Calculated properties

Q: What does r²SCAN+rVV10 give for NbTaTi10 (C2/m, monoclinic)?
A: The unit cell volume is 415.3 Å³ and the number of formula units Z is 2.

Task: estimate the r²SCAN result for BiHf2NaTa5 (P4/nmm, tetragonal).
Answer: unit-cell volume 387.7 Å³ and number of atoms in the cell 18

Task: estimate the r²SCAN+rVV10 result for Rh2S5Zr (P-1, triclinic).
Answer: unit cell volume (16 atoms) 306.4 Å³

Q: What does r²SCAN give for FeNi4Pt (Cmmm, orthorhombic)?
A: The cell volume (Z = 2) is 140.3 Å³.

Q: What does SevenNet-0 (machine-learned potential) give for C3NZr4 (Pm-3m, cubic)?
A: The cell volume V (Z = 1) is 103.7 Å³.

Q: What does rev-vdW-DF2 give for Ga2GeTe4 (R-3m, rhombohedral)?
A: The unit cell volume (hexagonal axes) is 568.0 Å³ and the number of atoms in the cell is 21.

Task: estimate the GGA-PBEsol result for Au4Ga3La (P4/mmm, tetragonal).
Answer: unit-cell volume 156.9 Å³, number of formula units Z 1 and volume per atom 19.61 Å³

Task: estimate the r²SCAN result for Cu2SiTe4Zn (Ama2, orthorhombic).
Answer: cell volume (Z = 4) 851.0 Å³

Q: What does M06-SX give for Ta6NiPt (Pm-3)?
A: The cell volume V is 134.7 Å³ and the number of atoms in the cell is 8.

Task: estimate the GGA-PBE result for AgCs5S3 (P-62m, hexagonal).
Answer: volume of the unit cell 386.4 Å³, number of atoms in the cell 9 and volume per atom 42.93 Å³

Q: What does PBE+D3 give for Cu2SnS3 (dicopper tin trisulfide) (Cc, monoclinic)?
A: The volume of the unit cell (Z = 4) is 485.0 Å³ and the volume per atom is 20.21 Å³.

Q: What does HSE give for ScGaO3 (P63cm)?
A: The unit cell volume is 327.4 Å³, the number of atoms in the cell is 30 and the volume per atom is 10.91 Å³.

Task: estimate the PET-OMat-S (machine-learned potential) result for sulvanite-type copper tantalum selenide (P-43m, cubic).
Answer: conventional cell volume (8 atoms) 186.6 Å³ and volume per atom 23.32 Å³

Q: What does GGA-PBEsol give for AgCd2GaS4 (Pmn21, orthorhombic)?
A: The unit cell volume is 365.0 Å³ and the number of atoms in the cell is 16.

Q: What does r²SCAN give for Cu2GeTe4Zn (Fmm2, orthorhombic)?
A: The unit-cell volume is 870.7 Å³, the number of formula units Z is 4 and the volume per atom is 27.21 Å³.

Q: What does r²SCAN give for Cr3NaS5 (C2/m, monoclinic)?
A: The volume of the unit cell is 669.6 Å³ and the number of atoms in the cell is 36.

Q: What does r²SCAN give for Cu4Ni4Pd (I4/mmm, tetragonal)?
A: The unit cell volume is 206.1 Å³ and the number of formula units Z is 2.

Q: What does SevenNet-0 (machine-learned potential) give for La2NiS (Cmcm)?
A: The volume of the unit cell (16 atoms) is 403.9 Å³.

Q: What does SevenNet-0 (machine-learned potential) give for Cu3InO2 (Cmme, orthorhombic)?
A: The unit cell volume (24 atoms) is 372.8 Å³.

Task: estimate the MACE-MPA-0 (machine-learned potential) result for CoIrNiW (Ama2, orthorhombic).
Answer: conventional cell volume (Z = 4) 206.2 Å³

Q: What does r²SCAN give for Ti4GeC2Bi (P-6m2)?
A: The cell volume V (8 atoms) is 117.0 Å³.

Q: What does r²SCAN give for Ga2S3 (digallium trisulfide) (I41md, tetragonal)?
A: The unit cell volume is 488.9 Å³ and the number of formula units Z is 4.

Q: What does MACE-MPA-0 (machine-learned potential) give for CSSc4Te (Imma, orthorhombic)?
A: The unit cell volume (28 atoms) is 630.8 Å³.

Task: estimate the BLYP result for ε-Ag3Sn.
Answer: volume of the unit cell (Z = 2) 169.5 Å³ and volume per atom 21.18 Å³

Task: estimate the GGA-PBEsol result for AuBr2Li (R-3m, rhombohedral).
Answer: unit-cell volume (hexagonal axes, Z = 3) 305.7 Å³

Task: estimate the r²SCAN+U result for MgMn3O7 (R-3, rhombohedral).
Answer: volume of the conventional unit cell (hexagonal axes, 66 atoms) 716.1 Å³

Q: What does GGA-PBEsol give for chalcopyrite CuInSe2 (I-42d)?
A: The unit cell volume (16 atoms) is 386.1 Å³ and the volume per atom is 24.13 Å³.

Task: estimate the GGA-PBEsol result for GePbSi4 (Cm, monoclinic) (remark: doubtful: it relaxed to a cell whose proportions differ from the given one's by over 8%).
Answer: unit cell volume 276.7 Å³ and number of atoms in the cell 12

Q: What does PET-OMat-S (machine-learned potential) give for CoAs2 (Pnnm)?
A: The volume of the conventional unit cell (Z = 2) is 93.79 Å³.

Task: estimate the BEEF-vdW result for Ni3Pr7 (P63mc, hexagonal).
Answer: unit cell volume 566.8 Å³, number of atoms in the cell 20 and volume per atom 28.34 Å³

Q: What does r²SCAN+rVV10 give for C2Mg2Th (P-3m1, trigonal)?
A: The volume of the conventional unit cell (Z = 1) is 78.30 Å³ and the volume per atom is 15.66 Å³.

Task: estimate the r²SCAN result for LaLuO3 (lanthanum lutetium oxide) (P3m1, trigonal).
Answer: conventional cell volume (Z = 1) 73.02 Å³